Compound & Space group & Theory & VB spin splitting [meV] & Valence-band spin-splitting coefficient α [eV Å] & Energy separation of the spin-split conduction bands [meV] & Linear spin-splitting coefficient of the conduction band [eV Å] \\
\hline
I6 K1 Rb3 Tl2 & C2/m, no. 12 & r²SCAN + SOC & 0.00 & 0.00 & 0.00 & 0.00 \\